{"compound": "Sr3Cu4Ga4", "space_group": "I-43m", "method": "r²SCAN", "interband ε2 (0.5 eV)": 46, "interband ε2 (0.75 eV)": 28, "interband ε2 (1 eV)": 26, "interband ε2 (1.25 eV)": 27, "interband ε2 (1.5 eV)": 28, "interband ε2 (2 eV)": 20}
{"compound": "TaPtSe₅", "space_group": "Cmcm", "method": "r²SCAN+rVV10", "absorption of a small sphere in water (400 to 700 nm) [μm²/μm³]": 14, "absorption of a small sphere in water (700 to 1350 nm) [μm²/μm³]": 5.7}
{"compound": "TiNi₂", "space_group": "Fd-3m", "system": "+1.6% axial strain in the [001] direction", "method": "EAM (force field)", "lowest optical phonon at the zone centre (negative if imaginary) [cm⁻¹]": 81.08}
{"compound": "Sc₂GeSe", "space_group": "R-3m", "method": "HSE", "energy of formation [eV per atom]": -1.41}
{"compound": "Rb₂Cu₂NpTe₄", "space_group": "C2/m", "method": "r²SCAN+rVV10", "mean Bader charge (Rb) [e]": 0.78, "mean Bader charge (Cu) [e]": 0.22, "mean Bader charge (Np) [e]": 1.68, "mean Bader charge (Te) [e]": -0.91}
{"compound": "Mg₉In₂Sn", "space_group": "P4/mmm", "method": "r²SCAN", "nearest neighbours (Mg–In) [Å]": 3.14, "nearest neighbours (Mg–Mg) [Å]": 3.14, "nearest neighbours (Mg–Sn) [Å]": 3.16}
{"compound": "monolayer HfNI stacked on monolayer In2Se3-tet", "method": "HSE06 with r²SCAN's spin-orbit shift", "calculated lower sheet's gap [eV]": 1.504, "calculated upper sheet's gap [eV]": 1.367}
{"compound": "KSr(CO3)F", "space_group": "P-6m2", "method": "r²SCAN", "remark": "signs depend on the cell's orientation", "electrons' part of the Pockels coefficient (r22) [pm/V]": -1.40}
{"compound": "PNO₂F₆", "space_group": "Cmmm", "system": "under an applied pressure of 2 GPa", "method": "rVV10", "remark": "without LO-TO splitting", "top optical phonon [cm⁻¹]": 2328}
{"compound": "LaMg₆Ag₂", "space_group": "P4/mmm", "method": "r²SCAN", "nearest neighbours (Ag–Ag) [Å]": 2.73, "nearest neighbours (Mg–Ag) [Å]": 2.78, "nearest neighbours (Mg–Mg) [Å]": 3.15, "nearest neighbours (La–Ag) [Å]": 3.43}
{"compound": "Ge(SO₃)₂", "space_group": "P2₁/c", "system": "Li interstitial (Liᵢ)", "method": "r²SCAN with HSE06 band edges", "unpaired electrons (charge +1)": 0.00, "unpaired electrons (charge 0)": 1}
{"compound": "Bi₃Mg₂Nb₃O₁₄", "space_group": "R-3m", "method": "r²SCAN", "mean electron mass [electron masses]": 0.60}
{"compound": "SrAgBiTe3", "space_group": "P21/m", "method": "r²SCAN+rVV10", "mean Bader charge (Ag) [e]": 0.04, "mean Bader charge (Sr) [e]": 1.48, "mean Bader charge (Bi) [e]": 0.90, "mean Bader charge (Te) [e]": -0.81}
{"compound": "LaPtAl₄Ge₂", "space_group": "R-3m", "method": "r²SCAN", "density of states within about 0.2 eV of the Fermi level [states/eV per atom]": 0.197}
{"compound": "HfZrB", "space_group": "P2/m", "system": "+1.6% equibiaxial strain in (001), other strain components zero", "method": "r²SCAN", "mean distance to the nearest neighbour [Å]": 2.495, "shortest distance from Zr to its first shell of neighbours [Å]": 2.534, "longest distance from Zr to its first shell of neighbours [Å]": 3.304}
{"compound": "PbZr₀.₇₅Ti₀.₂₅O₃/SrZrO₃ heterojunction (substrate: SrZrO₃(001))", "method": "a dielectric-dependent hybrid with spin–orbit coupling", "remark": "this method failed a lab check: barrier for electrons", "electron barrier from the first layer into the second [eV]": 1.358}